HSE06 gives C26H31NO3 (P1) a computed bandgap of 5.25 eV. r2SCAN predicts that orthorhombic Fe2TiB4 (Immm) has a ħω_p of 3.80 eV, an rms Fermi velocity ⟨v_F²⟩^(1/2) of 3.74 ×10⁵ m/s, a ρλ of 13.5 ×10⁻¹⁶ Ω m², a lowest plasma frequency ω_p of 3.61 eV, a highest plasma frequency ω_p in any direction of 4.11 eV and a product of resistivity and electron mean free path along the most favourable axis of 11.4 ×10⁻¹⁶ Ω m².